According to r2SCAN, orthorhombic Cu₄Nd₃Ge₄ (Immm) has a resistivity times mean free path along worst axis of 46.7 ×10⁻¹⁶ Ω m².

According to r2SCAN, orthorhombic Na₃SrO₈ (Fmmm) has a resistivity times mean free path along worst axis of 69.1 ×10⁻¹⁶ Ω m² and a spin polarisation of current of -100 %.

According to r2SCAN, tetragonal Ir₉FeZr₂ (P4/mmm) has a resistivity times mean free path along worst axis of 13.5 ×10⁻¹⁶ Ω m² and a spin polarisation of current of -7 %.

According to r2SCAN, tetragonal Au₂RuZr (P4/mmm) has a resistivity times mean free path along worst axis of 47.3 ×10⁻¹⁶ Ω m².